Simulation summary

Q: What does r²SCAN give for Ta4NiAs (I422)?
A: The electronic density of states N(EF) with SO coupling is 0.54 per eV per atom.

Task: estimate the r²SCAN result for Nd3Pd6Sb5 (Pmmn).
Answer: electronic density of states N(EF) with SO coupling 0.42 per eV per atom

Task: estimate the r²SCAN result for Sc₅Pd₄Pt (#123).
Answer: electronic density of states N(EF) with SO coupling 0.57 per eV per atom

Q: What does r²SCAN give for ZrIr2Zn (P4/mmm)?
A: The electronic density of states N(EF) with SO coupling is 0.40 per eV per atom and the spin-orbit-corrected cohesive energy E_coh is 5.64 eV/atom.

Q: What does r²SCAN give for HfAs₂ (#62)?
A: The electronic density of states N(EF) with SO coupling is 0.09 per eV per atom.

Task: estimate the r²SCAN result for Sc3NiRu2Sn3 (P-62m).
Answer: electronic density of states N(EF) with SO coupling 0.69 per eV per atom

Task: estimate the r²SCAN result for Sr₃Mg₇Pt₄ (#12).
Answer: electronic density of states N(EF) with SO coupling 0.43 per eV per atom

Q: What does r²SCAN give for La2Ni2SbP (P-6m2)?
A: The electronic density of states N(EF) with SO coupling is 0.46 per eV per atom.

Q: What does r²SCAN give for Mg3Sn7 (C2/m)?
A: The electronic density of states N(EF) with SO coupling is 0.46 per eV per atom.

Task: estimate the r²SCAN result for Ba2AlIr3O12 (R-3m).
Answer: electronic density of states N(EF) with SO coupling 0.19 per eV per atom

Task: estimate the r²SCAN result for Cs₂Mg₅Pb₃ (#139).
Answer: electronic density of states N(EF) with SO coupling 0.27 per eV per atom

Task: estimate the r²SCAN result for La6RhIrPt2 (R3).
Answer: electronic density of states N(EF) with SO coupling 0.76 per eV per atom and spin-orbit-corrected cohesive energy E_coh 5.33 eV/atom

Q: What does r²SCAN give for ordered SrIr₂Sn₁.₅Ge₀.₅ (#115)?
A: The electronic density of states N(EF) with SO coupling is 0.47 per eV per atom.

Task: estimate the r²SCAN+rVV10 result for Eu3HgO (Pm-3m).
Answer: electronic density of states N(EF) with SO coupling 1.26 per eV per atom

Q: What does r²SCAN give for Zr₆GaBi (#200)?
A: The electronic density of states N(EF) with SO coupling is 0.87 per eV per atom.

Task: estimate the r²SCAN result for La₂CoAuC (#123).
Answer: electronic density of states N(EF) with SO coupling 0.49 per eV per atom

Task: estimate the r²SCAN result for Sr₂Pt₄AgZn₃ (#115).
Answer: electronic density of states N(EF) with SO coupling 0.21 per eV per atom

Q: What does r²SCAN give for Nb₅Ir (#65)?
A: The electronic density of states N(EF) with SO coupling is 0.71 per eV per atom and the spin-orbit-corrected cohesive energy E_coh is 6.63 eV/atom.

Q: What does r²SCAN give for La2Rh6Sb (C2/m)?
A: The electronic density of states N(EF) with SO coupling is 0.90 per eV per atom.

Q: What does r²SCAN give for Ta3Mn2Rh (P4/mmm)?
A: The electronic density of states N(EF) with SO coupling is 0.59 per eV per atom and the spin-orbit-corrected cohesive energy E_coh is 5.90 eV/atom.

Task: estimate the r²SCAN result for LaIr₂B₂C (#139).
Answer: electronic density of states N(EF) with SO coupling 0.38 per eV per atom and spin-orbit-corrected cohesive energy E_coh 6.74 eV/atom

Task: estimate the r²SCAN result for CuCoTe6 (R-3).
Answer: electronic density of states N(EF) with SO coupling 0.54 per eV per atom

Q: What does r²SCAN give for SrTaO₃ (#62)?
A: The electronic density of states N(EF) with SO coupling is 0.24 per eV per atom.

Task: estimate the r²SCAN result for La8AuAl2 (C2/m).
Answer: electronic density of states N(EF) with SO coupling 0.84 per eV per atom